Computed values

Task: estimate the r2SCAN with hybrid band edges result for the interface between amorphous Zn0.8La0.2O1.1 and GaN (remark: a learned potential made the glass; this method failed a lab check: barrier for electrons).
Answer: conduction band discontinuity ΔEc (positive if higher in Zn0.8La0.2O1.1) 0.23 eV

Q: What does r²SCAN give for Ta2V3P2 [C2/m]?
A: The L* value is 78, the CIELAB a* is 3, the color parameter b* is 3 and the colour coordinate C* (CIELAB) is 4.